Formula, Space group, Case, Method, Remark, Result
AgAuAl2Te4, I-4, -, r2SCAN and r2SCAN+rVV10, -, static εr 11.5
(112)-oriented PaRhAl5 surface, P4/mmm, -, r2SCAN meta-GGA, -, workfunction 4.11 eV
NiGaS2, R3m, -, r2SCAN meta-GGA, -, calculated energy band gap 0.00 eV
MnPtO4, P21212, -, r2SCAN+U, -, energy above the convex hull of competing phases 32 meV atom⁻¹
(111)-oriented LaAg2Sb2 surface, Cmcm, -, r2SCAN+rVV10, -, workfunction 3.82 eV
AuIn3Ga3Ge2, P-62m, -, r2SCAN meta-GGA, -, imaginary dielectric function ε2 (interband only) at 3 eV 11; imaginary dielectric function ε2 (interband only) at 5 eV 2.8
WMoO4, P-1, -, r2SCAN meta-GGA, -, G 127 GPa; E 327 GPa
TiMo3B4, Amm2, -, r2SCAN meta-GGA, -, density of states at the Fermi level 0.45 per eV per atom
LaAg4Al8, I4/mmm, -, r2SCAN meta-GGA, -, volume-specific absorption cross-section σ_abs/V of a small sphere in H₂O (400–700 nm) 10 μm²/μm³; volume-specific absorption cross-section σ_abs/V of a small sphere in H₂O (700–1350 nm) 3.4 μm²/μm³
CaCuCrS3, P21/m, -, HSE06 hybrid DFT, -, calculated energy band gap 1.45 eV
Rb3Ca2RhO6, C2/m, -, r2SCAN meta-GGA, -, saturation magnetic polarisation Js 0.12 T
BaSrCa2Zn, P4/mmm, -, r2SCAN meta-GGA, -, local magnetic moment on Ba 0.16 μ_B; local magnetic moment on Zn -0.13 μ_B
TiCoZnAl, F-43m, -, r2SCAN meta-GGA, -, imaginary dielectric function ε2 (interband only) at 3 eV 18; imaginary dielectric function ε2 (interband only) at 5 eV 9.4
Sr8O7, Fm-3m, -, r2SCAN meta-GGA, -, heat of formation -2.71 eV atom⁻¹
Ta4Ni3S16, C2/m, -, r2SCAN+rVV10, -, Fermi-level DOS projected onto Ni 3d orbitals (per eV per Ni atom) 0.27; Fermi-level DOS projected onto Ta 5d orbitals (per eV per Ta atom) 0.26; Fermi-level DOS projected onto S 3p orbitals (per eV per S atom) 0.11
P2Te2O9, Cc, "C_O center, at (0.07, 0.09, 0.17), Wyckoff 4a", HSE06 hybrid DFT, further charges may be stable, (−/2−) defect level above the top of the valence band 2.72 eV; (−/2−) defect level below the bottom of the conduction band 2.35 eV